We ran GGA-PBEsol on Al3 Pu1 (space group #221) (remark: not the ground state) and found that its ρ is 7.150 g/cm3, its average distance from each atom to its closest neighbor is 2.988 Å, its unit-cell parameter a is 4.226 Å and its average Al-site bond length (12 nearest neighbors) is 2.988 Å. As measured, it has a density of 6.862 g/cm³ (cubic, form stable above 1483 K, X-ray density) and a = 4.262 Å (Cu3Au type).
When MgCdGa4O8 (space group F-43m) is calculated with PET-MAD-S 1.6 (machine-learned potential), the lowest zone-center optical phonon frequency (negative if imaginary) is 132.1 cm-1, the κl,avg (300 K) is 9.423 W/(m K) and the orientation-averaged phonon thermal conductivity at room temperature for isotopically pure material is 9.541 W/(m K).